Computed values

Crystal & Symmetry & Method & Result \\
\hline
orthorhombic ordered BiOI$_{0.75}$Cl$_{0.25}$ & Amm2 & r2SCAN+rVV10 & conventional cell volume (24 atoms) 564.0 Å³ \\
Sr3NbN3 & P63/m & r2SCAN & volume of the unit cell 296.2 Å³; number of atoms in the cell 14 \\
monoclinic ZrTi$_2$O$_6$ & Cm & r2SCAN+D3(BJ) & conventional cell volume 206.2 Å³; number of formula units Z 2; volume per atom 11.46 Å³ \\
cubic ScPd$_2$Bi & Fm$\bar{3}$m & r2SCAN+rVV10 & unit cell volume 296.8 Å³; number of formula units Z 4 \\